Computed values

## orthorhombic Co5YbP3 (No. 62)
DFT (r2SCAN) results
volume magnetization μ_0M: 0.29 T
Fermi-level spin polarization: -45 %

## rhombohedral RhCu3Ba2F12 (No. 166)
r2SCAN+U results
volume magnetization μ_0M: 0.089 T
Fermi-level spin polarization: -100 %

## monoclinic Ba6Sb2AsS (No. 14)
r2SCAN+rVV10 results
volume magnetization μ_0M: 0.028 T
Fermi-level spin polarization: 96 %

## cubic Mg23Ce6P (No. 225)
DFT (r2SCAN) results
volume magnetization μ_0M: 0.12 T
Fermi-level spin polarization: 3 %

## cubic Ni2Mn3Si (No. 227)
DFT (r2SCAN) results
volume magnetization μ_0M: 0.65 T
Fermi-level spin polarization: 15 %

## tetragonal Co5MnTi2B2 (No. 127)
DFT (r2SCAN) results
volume magnetization μ_0M: 0.60 T
Fermi-level spin polarization: 56 %

## orthorhombic EuH2 (No. 62)
DFT (r2SCAN) results
volume magnetization μ_0M: 2.04 T

## trigonal WTa2Te2Se4 (No. 156)
r2SCAN+rVV10 results
volume magnetization μ_0M: 0.082 T
Fermi-level spin polarization: -38 %

## triclinic PuCrBaN4 (No. 2)
DFT (r2SCAN) results
volume magnetization μ_0M: 0.41 T

## rhombohedral UOICl (No. 160)
r2SCAN+rVV10 results
volume magnetization μ_0M: 0.24 T

## Mn3Cr(PO4)6 (R3)
DFT (r2SCAN) results
volume magnetization μ_0M: 0.087 T

## cubic IrAlBa2O6 (No. 225)
DFT (r2SCAN) results
volume magnetization μ_0M: 0.19 T
Fermi-level spin polarization: -100 %

## monoclinic C3H9Cl2CuNO2 (No. 14)
r2SCAN+rVV10 results
volume magnetization μ_0M: 0.062 T

## orthorhombic ZnPd5Mn2 (No. 55)
DFT (r2SCAN) results
volume magnetization μ_0M: 0.90 T
Fermi-level spin polarization: -8 %

## tetragonal Co5MoTi4 (No. 123)
DFT (r2SCAN) results
volume magnetization μ_0M: 0.54 T
Fermi-level spin polarization: 55 %

## rhombohedral IrTl3Na3O8 (No. 166)
DFT (r2SCAN) results
volume magnetization μ_0M: 0.055 T
Fermi-level spin polarization: -100 %